DFT results

When La2Be2SiO7 (P-421m) is calculated with HSE06, the volume of the unit cell (Z = 2) is 281.5 Å³ and the volume per atom is 11.73 Å³.
We ran r2SCAN+rVV10+SOC on Ti₂SnSe₆ (P3̄m1) and found that its volume of the unit cell (Z = 1) is 212.4 Å³ and its volume per atom is 23.60 Å³.
We ran r2SCAN on Fe₃CoSi₄ (R3) and found that its volume of the unit cell (hexagonal axes, Z = 3) is 259.0 Å³.
We ran HSE06 on CsRbHfCl2I4 (Cm) and found that its volume of the unit cell is 753.3 Å³ and its number of atoms in the cell is 18.
When AgZn2GaS4 (Pmn21) is calculated with r2SCAN, the volume of the unit cell is 329.0 Å³ and the number of atoms in the cell is 16.
When Sc₂NiB₄ (Ibam) is calculated with r2SCAN, the volume of the unit cell (Z = 4) is 359.7 Å³.
When KScCuO₃ (Imm2) is calculated with PBEsol, the volume of the unit cell (12 atoms) is 145.2 Å³ and the volume per atom is 12.10 Å³.
When FeCo₂Pt (Pmmm) is calculated with PBEsol, the volume of the unit cell is 47.64 Å³ and the number of atoms in the cell is 4.
We ran r2SCAN+SOC on Nb₂VAu₂ (I4/mmm) and found that its volume of the unit cell (10 atoms) is 167.3 Å³ and its volume per atom is 16.73 Å³.
We ran HISS on B₂AsP (Cm) and found that its volume of the unit cell is 198.4 Å³, its number of formula units Z is 4 and its volume per atom is 12.40 Å³.
When LiYTe₂ (I4₁/amd) is calculated with HSEsol+SOC, the volume of the unit cell (Z = 4) is 445.7 Å³.
We ran r2SCAN on CaCu₂Al (P6₃/mmc) and found that its volume of the unit cell (Z = 2) is 153.7 Å³.
When Hg₄BeSeTe₄ (R3m) is calculated with N12, the volume of the unit cell (hexagonal axes, Z = 3) is 944.9 Å³.
When MgIn2Se4 (I-42d) is calculated with LDA, the volume of the unit cell is 704.1 Å³ and the number of atoms in the cell is 28.
When WTa₅Ag₂ (P4̄m2) is calculated with HSE06, the volume of the unit cell is 139.5 Å³, the number of atoms in the cell is 8 and the volume per atom is 17.44 Å³.
We ran PBEsol on Sc₂GeTe (P3m1) and found that its volume of the unit cell (Z = 2) is 181.6 Å³.
When Al4Si3O12 (I-42d) is calculated with r2SCAN, the volume of the unit cell is 710.6 Å³, the number of formula units Z is 4 and the volume per atom is 9.350 Å³.
We ran MACE-MPA-0 (machine-learned potential) on PrCoGe (P4/nmm) and found that its volume of the unit cell is 122.5 Å³ and its number of formula units Z is 2.
We ran PET-OMAD-S (machine-learned potential) on Cu₂CdGeTe₄ (I4̄) and found that its volume of the unit cell is 451.0 Å³, its number of formula units Z is 2 and its volume per atom is 28.19 Å³.
We ran LAK on Si₂CGe (P4̄m2) and found that its volume of the unit cell is 124.2 Å³ and its number of formula units Z is 2.
We ran PBEsol on Nb₇Co (Im3̄m) and found that its volume of the unit cell is 264.5 Å³ and its number of formula units Z is 2.
When germania (GeO₂) (I4₁/amd) is calculated with PBEsol, the volume of the unit cell is 126.2 Å³ and the number of formula units Z is 4.
When half-Heusler titanium cobalt antimonide (F4̄3m) is calculated with LDA, the volume of the unit cell is 193.4 Å³ and the number of formula units Z is 4.
We ran r2SCAN+U on Ca₂CoZr₂O₇ (C2/c) and found that its volume of the unit cell is 691.7 Å³ and its number of formula units Z is 4.
When La2Zr3N6 (C2/m) is calculated with r2SCAN, the volume of the unit cell is 338.8 Å³, the number of formula units Z is 2 and the volume per atom is 15.40 Å³.
When beta-K2SO4-type barium orthosilicate is calculated with r2SCAN+D3, the volume of the unit cell (28 atoms) is 441.8 Å³.
When Al8As3N5 (I-4m2) is calculated with r2SCAN, the volume of the unit cell (32 atoms) is 456.4 Å³ and the volume per atom is 14.26 Å³.
When Mg₄Te₃O (P4̄3m) is calculated with LDA, the volume of the unit cell (8 atoms) is 201.2 Å³.
We ran r2SCAN on Sc6GaS5 (C2/m) and found that its volume of the unit cell (Z = 2) is 438.5 Å³ and its volume per atom is 18.27 Å³.
When TiV3B8 (P6/mmm) is calculated with r2SCAN, the volume of the unit cell is 95.16 Å³ and the number of formula units Z is 1.
When B1 lead(II) selenide is calculated with GFN1-xTB (tight binding), the volume of the unit cell (8 atoms) is 208.3 Å³.
We ran r2SCAN on NiOsTe₄ (P2₁/c) and found that its volume of the unit cell (12 atoms) is 272.9 Å³.